DFT results

C40 TiSi<sub>2</sub> (P6<sub>2</sub>22) by r2SCAN → resistivity rise at 300 K 0.42 % per K, resistivity at 77 K 0.87 μΩ cm, resistivity of 8nm wire along best of three axes at 300 K 24 μΩ cm, current weighted mean free path at 300 K 9.7 nm, Drude lifetime at 300 K 14 fs, electronic thermal conductivity by Wiedemann Franz at 300 K 54 W/(m K)
YHf<sub>2</sub>N<sub>3</sub> (P-3m1) by r2SCAN → resistivity rise at 300 K 0.43 % per K, resistivity at 77 K 1.6 μΩ cm, resistivity of 8nm wire along best of three axes at 300 K 28 μΩ cm, current weighted mean free path at 300 K 7.1 nm, Drude lifetime at 300 K 6.9 fs, electronic thermal conductivity by Wiedemann Franz at 300 K 48 W/(m K)
TaSiAs (P4/nmm) by PBEsol + spin-orbit coupling → resistivity rise at 300 K 0.38 % per K, resistivity at 77 K 7.1 μΩ cm, resistivity of 8nm wire along best of three axes at 300 K 85 μΩ cm, current weighted mean free path at 300 K 8.6 nm, Drude lifetime at 300 K 19 fs, electronic thermal conductivity by Wiedemann Franz at 300 K 14 W/(m K)
TiAl<sub>3</sub> (P6<sub>3</sub>/mmc) by r2SCAN → resistivity rise at 300 K 0.40 % per K, resistivity at 77 K 2.2 μΩ cm, resistivity of 8nm wire along best of three axes at 300 K 26 μΩ cm, current weighted mean free path at 300 K 5.9 nm, Drude lifetime at 300 K 10 fs, electronic thermal conductivity by Wiedemann Franz at 300 K 32 W/(m K)
Ca<sub>2</sub>Cu (Pnma) by r2SCAN → resistivity rise at 300 K 0.35 % per K, resistivity at 77 K 3.2 μΩ cm, resistivity of 8nm wire along best of three axes at 300 K 31 μΩ cm, current weighted mean free path at 300 K 13 nm, Drude lifetime at 300 K 24 fs, electronic thermal conductivity by Wiedemann Franz at 300 K 44 W/(m K)
Zr<sub>3</sub>PtCu<sub>2</sub>Al<sub>3</sub> (P-62m) by PBEsol + spin-orbit coupling → resistivity rise at 300 K 0.36 % per K, resistivity at 77 K 8.7 μΩ cm, resistivity of 8nm wire along best of three axes at 300 K 64 μΩ cm, current weighted mean free path at 300 K 5.0 nm, Drude lifetime at 300 K 16 fs, electronic thermal conductivity by Wiedemann Franz at 300 K 13 W/(m K)
Sr<sub>2</sub>Pb<sub>3</sub> (P4/mbm) by r2SCAN → resistivity rise at 300 K 0.34 % per K, resistivity at 77 K 15 μΩ cm, resistivity of 8nm wire along best of three axes at 300 K 81 μΩ cm, current weighted mean free path at 300 K 3.7 nm, Drude lifetime at 300 K 5.0 fs, electronic thermal conductivity by Wiedemann Franz at 300 K 12 W/(m K)
DyCdGa (P-62m) by r2SCAN → resistivity rise at 300 K 0.35 % per K, resistivity at 77 K 8.2 μΩ cm, resistivity of 8nm wire along best of three axes at 300 K 44 μΩ cm, current weighted mean free path at 300 K 21 nm, Drude lifetime at 300 K 36 fs, electronic thermal conductivity by Wiedemann Franz at 300 K 16 W/(m K)
Zr<sub>3</sub>C<sub>2</sub>O (C2/m) by r2SCAN → resistivity rise at 300 K 0.46 % per K, resistivity at 77 K 1.2 μΩ cm, resistivity of 8nm wire along best of three axes at 300 K 34 μΩ cm, current weighted mean free path at 300 K 8.5 nm, Drude lifetime at 300 K 11 fs, electronic thermal conductivity by Wiedemann Franz at 300 K 42 W/(m K)
LiNiH<sub>3</sub> (Pm-3m) by r2SCAN → resistivity rise at 300 K 0.67 % per K, resistivity at 77 K 0.12 μΩ cm, resistivity of 8nm wire along best of three axes at 300 K 8.1 μΩ cm, current weighted mean free path at 300 K 33 nm, Drude lifetime at 300 K 35 fs, electronic thermal conductivity by Wiedemann Franz at 300 K 210 W/(m K)
Hf<sub>2</sub>Zr<sub>2</sub>C<sub>3</sub> (C2/m) by PBEsol + spin-orbit coupling → resistivity rise at 300 K 0.47 % per K, resistivity at 77 K 1.9 μΩ cm, resistivity of 8nm wire along best of three axes at 300 K 28 μΩ cm, current weighted mean free path at 300 K 8.8 nm, Drude lifetime at 300 K 17 fs, electronic thermal conductivity by Wiedemann Franz at 300 K 34 W/(m K)
Sr<sub>3</sub>Pd<sub>2</sub>P<sub>4</sub> (C2/m) by r2SCAN → resistivity rise at 300 K 0.36 % per K, resistivity at 77 K 14 μΩ cm, resistivity of 8nm wire along best of three axes at 300 K 55 μΩ cm, current weighted mean free path at 300 K 3.6 nm, Drude lifetime at 300 K 5.5 fs, electronic thermal conductivity by Wiedemann Franz at 300 K 8.7 W/(m K)
SmNiSi<sub>2</sub> (Cmcm) by r2SCAN → resistivity rise at 300 K 0.39 % per K, resistivity at 77 K 2.4 μΩ cm, resistivity of 8nm wire along best of three axes at 300 K 29 μΩ cm, current weighted mean free path at 300 K 7.9 nm, Drude lifetime at 300 K 11 fs, electronic thermal conductivity by Wiedemann Franz at 300 K 38 W/(m K)
Ba<sub>2</sub>Bi (I4/mmm) by PBEsol + spin-orbit coupling → resistivity rise at 300 K 0.34 % per K, resistivity at 77 K 46 μΩ cm, resistivity of 8nm wire along best of three axes at 300 K 170 μΩ cm, current weighted mean free path at 300 K 2.6 nm, Drude lifetime at 300 K 7.7 fs, electronic thermal conductivity by Wiedemann Franz at 300 K 3.8 W/(m K)
Y<sub>2</sub>Ga<sub>2</sub>Te (R-3m) by r2SCAN → resistivity rise at 300 K 0.36 % per K, resistivity at 77 K 4.3 μΩ cm, resistivity of 8nm wire along best of three axes at 300 K 95 μΩ cm, current weighted mean free path at 300 K 19 nm, Drude lifetime at 300 K 31 fs, electronic thermal conductivity by Wiedemann Franz at 300 K 26 W/(m K)
LaRuSi<sub>2</sub> (P2<sub>1</sub>/m) by r2SCAN → resistivity rise at 300 K 0.38 % per K, resistivity at 77 K 6.0 μΩ cm, resistivity of 8nm wire along best of three axes at 300 K 58 μΩ cm, current weighted mean free path at 300 K 5.7 nm, Drude lifetime at 300 K 9.5 fs, electronic thermal conductivity by Wiedemann Franz at 300 K 17 W/(m K)
NiPdP (P-62m) by r2SCAN → resistivity rise at 300 K 0.36 % per K, resistivity at 77 K 7.1 μΩ cm, resistivity of 8nm wire along best of three axes at 300 K 57 μΩ cm, current weighted mean free path at 300 K 3.6 nm, Drude lifetime at 300 K 7.5 fs, electronic thermal conductivity by Wiedemann Franz at 300 K 18 W/(m K)
γ′-Cu<sub>3</sub>Al by r2SCAN → resistivity rise at 300 K 0.37 % per K, resistivity at 77 K 0.62 μΩ cm, resistivity of 8nm wire along best of three axes at 300 K 13 μΩ cm, current weighted mean free path at 300 K 19 nm, Drude lifetime at 300 K 16 fs, electronic thermal conductivity by Wiedemann Franz at 300 K 170 W/(m K)
Ni<sub>3</sub>Ga<sub>7</sub> (Im-3m) by r2SCAN → resistivity rise at 300 K 0.36 % per K, resistivity at 77 K 2.7 μΩ cm, resistivity of 8nm wire along best of three axes at 300 K 41 μΩ cm, current weighted mean free path at 300 K 12 nm, Drude lifetime at 300 K 13 fs, electronic thermal conductivity by Wiedemann Franz at 300 K 48 W/(m K)
YPdGa2 (Cmcm) by r2SCAN → resistivity rise at 300 K 0.35 % per K, resistivity at 77 K 4.1 μΩ cm, resistivity of 8nm wire along best of three axes at 300 K 39 μΩ cm, current weighted mean free path at 300 K 7.4 nm, Drude lifetime at 300 K 11 fs, electronic thermal conductivity by Wiedemann Franz at 300 K 32 W/(m K)
Dy<sub>3</sub>SnC (Pm-3m) by r2SCAN → resistivity rise at 300 K 0.37 % per K, resistivity at 77 K 6.1 μΩ cm, resistivity of 8nm wire along best of three axes at 300 K 67 μΩ cm, current weighted mean free path at 300 K 6.9 nm, Drude lifetime at 300 K 14 fs, electronic thermal conductivity by Wiedemann Franz at 300 K 22 W/(m K)
HoCuGe (P6<sub>3</sub>mc) by r2SCAN → resistivity rise at 300 K 0.36 % per K, resistivity at 77 K 6.0 μΩ cm, resistivity of 8nm wire along best of three axes at 300 K 69 μΩ cm, current weighted mean free path at 300 K 20 nm, Drude lifetime at 300 K 33 fs, electronic thermal conductivity by Wiedemann Franz at 300 K 21 W/(m K)